Computed values

| crystal | symmetry | case | experimental value | theory | remark | result |
|---|---|---|---|---|---|---|
| AlInCu2Se4 | I-4 | +1.5% biaxial strain in the (001) plane | - | DFT (r2SCAN) | - | energy relative to the unstrained structure 2.281 meV/atom; half-trace of the in-plane stress tensor (compression negative) 1.040 GPa |
| YCl3 | C2/m | - | - | rev-vdW-DF2 | - | calculated energy gap 4.48 eV |
| Hf2CSb | R-3m | Si substituting for Sb, 1 in 7 | - | r2SCAN+SOC | doubtful: it includes the strain energy of another functional's geometry | energy of substitution 0.33 eV |
| BaTb2S4 | Pnma | - | - | r2SCAN+rVV10 | 4f levels left out | calculated minimum direct energy gap 2.03 eV |
| Cu5SrP2 | Immm | - | - | DFT (r2SCAN) | - | volume-normalised absorption cross-section of a small spherical particle in water over 400–700 nm 15 μm²/μm³; volume-normalised absorption cross-section of a small spherical particle in water over 700–1350 nm 14 μm²/μm³ |
| CoCrO4·H2O | C2/c | - | - | r2SCAN+U | - | formation enthalpy -1.43 eV per atom |
| Sn3ZrS7Se | R3m | - | - | MACE-MPA-0 (machine-learned potential) | without LO-TO splitting | top zone-centre optical mode 314 cm^-1 |
| SnZnCu2Se2S2 | Fmm2 | at 300 K | - | DFT (r2SCAN) | - | intragranular κ_lat along the a axis (grain size 100 nm) 3.1 W/m·K; lattice contribution to the thermal conductivity along b within one grain of size 100 nm 3.4 W/m·K; κ_L along c in a single 100 nm grain 2.4 W/m·K |
| La2Cu3Ge5 | Ibam | - | - | DFT (r2SCAN) | - | interband ε_2 at 3 eV 15; interband ε_2 at 5 eV 8.2 |
| C8H7Co2O6P | Cc | - | - | r2SCAN+rVV10 | - | hole mass parallel to the c-axis 2.8 m_e |
| GaPt2Sc | P63/mmc | - | - | DFT (r2SCAN) | - | modulus of elasticity in shear 46.5 GPa; Young's modulus E 128 GPa; ν 0.37; crystal density 12.3 g/cm3; K 164 GPa; A_U 0.23 |
| monoclinic HfO2 | - | - | static permittivity = 18 (monoclinic, 298 K, approximate) | DFT (r2SCAN) | - | ε(0) 17.7 |
| MgGeTe2 | R-3m | Te_Ge center | - | r2SCAN+rVV10 with HSE06 band edges | further charges may be stable | free-to-bound emission linewidth at 300 K (electron capture in charge state +1) 0.23 eV |
| ScTiGe | I4/mmm | - | - | DFT (r2SCAN) | - | interband ε_2 at 0.5 eV 32; interband ε_2 at 0.75 eV 25; interband ε_2 at 1 eV 20; interband ε_2 at 1.25 eV 17; interband ε_2 at 1.5 eV 16; interband ε_2 at 2 eV 18 |
| (111) Cr3V3C surface | Fd-3m | - | - | the study of adsorption in HSE06+D4 (starting from r2SCAN's structures) | - | E_ads of OH (HSE06+D4) -2.49 eV; HSE06-D4 E_ad of Cl -2.99 eV; difference in adsorption energies (Cl minus OH) at the HSE06-D4 level -0.50 eV |
| MgZrNi2 | P4/mmm | - | - | DFT (PBEsol) | - | resistivity ρ at 300 K 17.1 micro-ohm cm |
| BeCo2Ti | Fm-3m | - | - | DFT (r2SCAN) | - | volume 10.6 Å3/atom |
| Be2HgZnTeSe3 | Cm | +0.8% biaxial strain in the (001) plane | - | hybrid DFT (HSE06) | - | calculated direct band gap 1.468 eV |
| CoIrW2 | P4/mmm | - | - | HSEsol | - | lowest optical phonon frequency at Γ (imaginary shown as negative) 120.1 cm^-1 |
| Zr(C2O4)(OH)2 | C2/c | at 300 K | - | DFT (r2SCAN) | - | median phonon group velocity (heat-carrying modes, κ_max direction) 3.1 km/s |
| Zn5Cu5Y2 | Pmmm | - | - | DFT (r2SCAN) | - | modulus of elasticity in shear 50.6 GPa; Young's modulus E 131 GPa; ν 0.30; crystal density 7.36 g/cm3; K 107 GPa; A_U 0.03 |
| Mn5TaTi4 | P4/mmm | - | - | DFT (r2SCAN) | - | interband ε_2 at 0.5 eV 60; interband ε_2 at 0.75 eV 44; interband ε_2 at 1 eV 34; interband ε_2 at 1.25 eV 27; interband ε_2 at 1.5 eV 22; interband ε_2 at 2 eV 20 |
| Fe9Nb2Hf | R-3m | - | - | DFT (r2SCAN) | - | fractional change in magnetic moment per fractional change in volume 1.13; K 168 GPa |
| LiNbO3-type ZnGeO3 | R3c | +2% uniaxial strain along [11-20] | - | DFT (PBEsol) | - | lowest optical phonon frequency at Γ (imaginary shown as negative) 121.1 cm^-1; mean electronic dielectric constant ε_∞ 4.915; zero-frequency electronic refractive index (directional average) 2.217 |
| Ag3NiCo2 | P3m1 | +2% biaxial strain in the (0001) plane, other dimensions held | - | DFT (r2SCAN) | - | DOS near E_F (about ±0.2 eV) 0.722 states/eV per atom; spin polarization P close to the Fermi level -60.95 %; maximum site-projected spin moment 2.047 Bohr magnetons |
| LaZnAl3 | I4mm | (100) surface | - | DFT (r2SCAN) | - | E_surf 1.10 J/m2 |
| TiMgAg2S4 | I-4 | - | - | r2SCAN + spin-orbit coupling | - | valence-band spin splitting 16 meV; SOC-induced conduction-band spin splitting 0.00 meV |
| (111) half-Heusler BiRhZr surface | - | top layer Zr, then Rh | - | DFT (r2SCAN) | - | work function Φ 3.43 eV |
| LiRbS | P4/nmm | - | - | GW (G₀W₀@r2SCAN) | - | calculated energy gap 4.83 eV |
| Hf2BAs | P63/mmc | spin-orbit: if heavy | - | the Boltzmann equation for a metal (r2SCAN, scaled by Ziman's formula, with PBEsol's spin-orbit correction) | - | phonon-limited resistivity at 77 K from the Ziman formula (r2SCAN, including any spin-orbit correction) 2.56 micro-ohm cm |
| C5H3CoN8NaO2 | C2/c | - | - | r2SCAN+rVV10 | - | total magnetic moment per atom 0.00 Bohr magnetons per atom |
| (310) Cd2Ge2As3P surface | C2 | - | - | DFT (r2SCAN) | - | E_surf 0.66 J/m2 |